| formula | space group | theory | result | lab value |
|---|---|---|---|---|
| CrGa | R3̄m, No. 166 | r²SCAN | shear modulus G 58.4 GPa; elastic modulus 144 GPa; transverse contraction ratio 0.23; density 6.78 g cm⁻³; modulus of hydrostatic compression 89.1 GPa; AU 0.18 | - |
| Sc₂Rh₃Sn₂ | R3m, No. 160 | r²SCAN | shear modulus G 70.1 GPa; elastic modulus 181 GPa; transverse contraction ratio 0.29; density 8.29 g cm⁻³; modulus of hydrostatic compression 143 GPa; AU 0.02 | - |
| LiH₂F₃ | Pnma, No. 62 | r²SCAN+rVV10 | shear modulus G 19.0 GPa; elastic modulus 48.6 GPa; transverse contraction ratio 0.28; density 2.30 g cm⁻³; modulus of hydrostatic compression 36.6 GPa; AU 1.8 | - |
| ordered Mg₂NiGa₀.₅Al₀.₅ | P6̄m2, No. 187 | r²SCAN | shear modulus G 46.8 GPa; elastic modulus 117 GPa; transverse contraction ratio 0.24; density 3.90 g cm⁻³; modulus of hydrostatic compression 73.4 GPa; AU 0.31 | - |
| Fe6GaB2 | Immm | r²SCAN | shear modulus G 85 GPa | - |
| Sr₂Ca₂IrO₆ | C2, No. 5 | r²SCAN | shear modulus G 47.9 GPa; elastic modulus 126 GPa; transverse contraction ratio 0.32; density 5.95 g cm⁻³; modulus of hydrostatic compression 112 GPa; AU 1.1 | - |
| ordered Mg₀.₅Zn₀.₅Te | P4̄m2, No. 115 | r²SCAN+rVV10 | shear modulus G 17.5 GPa; elastic modulus 46.3 GPa; transverse contraction ratio 0.33; density 4.66 g cm⁻³; modulus of hydrostatic compression 44.6 GPa; AU 0.75 | - |
| Ca₂SnVO₆ | P2₁/c, No. 14 | r²SCAN+U | shear modulus G 92.9 GPa; elastic modulus 237 GPa; transverse contraction ratio 0.28; density 4.95 g cm⁻³; modulus of hydrostatic compression 176 GPa; AU 0.06 | - |
| Ta₂Co₂Zn | P4/mbm, No. 127 | r²SCAN | shear modulus G 86.8 GPa; elastic modulus 226 GPa; transverse contraction ratio 0.30; density 12.7 g cm⁻³; modulus of hydrostatic compression 191 GPa; AU 0.40 | - |
| TmPtGe | Pnma, No. 62 | r²SCAN | shear modulus G 60.3 GPa; elastic modulus 158 GPa; transverse contraction ratio 0.31; density 12.9 g cm⁻³; modulus of hydrostatic compression 137 GPa; AU 0.37 | - |
| NiZnGe | F4̄3m, No. 216 | r²SCAN | shear modulus G 37 GPa; elastic modulus 101 GPa | - |
| InVO₄ (indium orthovanadate) | Pnc2, No. 30 | r²SCAN | shear modulus G 53.3 GPa; elastic modulus 142 GPa; transverse contraction ratio 0.34; density 5.58 g cm⁻³; modulus of hydrostatic compression 137 GPa; AU 1.1 | InVO4 (CrVO4-type, Cmcm): bulk modulus = 69 GPa; InVO4 (phase not stated): density = 4.61 g/cm³ (crystalline phase) |
| NaBa₃SbO₆ | R3̄c, No. 167 | r²SCAN | shear modulus G 43.7 GPa; elastic modulus 113 GPa; transverse contraction ratio 0.29; density 5.94 g cm⁻³; modulus of hydrostatic compression 90.2 GPa; AU 0.14 | - |
| LaPtCu4 | P-6m2 | r²SCAN | shear modulus G 40.1 GPa; elastic modulus 109 GPa; transverse contraction ratio 0.36; density 10 g cm⁻³; modulus of hydrostatic compression 125 GPa; AU 0.18 | - |
| Y2RhGe | P21/m | r²SCAN | shear modulus G 29.9 GPa; elastic modulus 80.7 GPa; transverse contraction ratio 0.35; density 6.57 g cm⁻³; modulus of hydrostatic compression 88.5 GPa; AU 0.89 | - |
| NaCl-type barium polonide | - | r²SCAN | shear modulus G 16 GPa; elastic modulus 41 GPa | - |
| NbNi₉Al₂ | P4/mmm, No. 123 | r²SCAN | shear modulus G 104 GPa; elastic modulus 267 GPa; transverse contraction ratio 0.29; density 8.27 g cm⁻³; modulus of hydrostatic compression 212 GPa; AU 0.85 | - |
| ordered CdTe₀.₈S₀.₂ | P3m1, No. 156 | r²SCAN+rVV10 | shear modulus G 13 GPa; elastic modulus 36 GPa | - |
| Sr₁₁Ag₄In₉ | Cmmm, No. 65 | r²SCAN | shear modulus G 18 GPa; elastic modulus 45 GPa | - |
| Be₃₅FeSe₃₆ | P1, No. 1 | r²SCAN | shear modulus G 36 GPa; elastic modulus 87 GPa | - |
| ordered Ba₀.₂Ca₀.₈Ag | P4/mmm, No. 123 | r²SCAN | shear modulus G 15.7 GPa; elastic modulus 41.1 GPa; transverse contraction ratio 0.31; density 5.22 g cm⁻³; modulus of hydrostatic compression 36.6 GPa; AU 0.10 | - |
| LiCaBi | Pnma, No. 62 | r²SCAN+rVV10 | shear modulus G 27 GPa; elastic modulus 65 GPa | - |
| Pd₃Pt₂Ag | P4/mmm, No. 123 | r²SCAN | shear modulus G 56.6 GPa; elastic modulus 154 GPa; transverse contraction ratio 0.36; density 14.7 g cm⁻³; modulus of hydrostatic compression 189 GPa; AU 1.1 | - |
| hollandite KRu₄O₈ | - | r²SCAN | shear modulus G 53 GPa | - |